formula	space group	theory	lowest optical-branch frequency at the BZ center (negative for an imaginary mode) [cm-1]	lattice thermal conductivity (κxx + κyy + κzz)/3 at room temperature [W m⁻¹ K⁻¹]	isotopically pure lattice thermal conductivity κ_pure at room temperature, averaged over x, y and z [W m⁻¹ K⁻¹]
orthorhombic FeTeSe	Pmn2_1, #31	r²SCAN	125.3	16.32	17.86